DFT results

Calculations on Pu3Rb5O12 (space group #189) with r²SCAN+U yield a 4p orbital population per Rb atom (occupied states) of 5.9, a mean energy of the filled rubidium 4p states measured from the Fermi level of -10.33 eV, a 6d orbital population per Pu atom (occupied states) of 1.6, a mean energy of the filled plutonium 6d states measured from the Fermi level of -4.23 eV, a 5f orbital population per Pu atom (occupied states) of 4.7 and a mean energy of the filled plutonium 5f states measured from the Fermi level of -2.84 eV.

Calculations on Rh3In (space group I4/mmm) (on the lattice of Pd3In) with PBEsol yield an electron-phonon resistivity at 300 K of 62.8 μΩ cm.

With PBEsol+D3, we obtain for copper zinc germanium sulfide (space group #40) (remark: doubtful: the gap is so narrow that the bands may be inverted) an electron effective mass m* of 0.09 mₑ.

With HSE06, we obtain for the Ag vacancy in InCd2AgSe4 (space group #121) a (0/1-) acceptor level above the valence band of 0.07 eV and a (0/1-) acceptor level below the conduction band of 1.13 eV.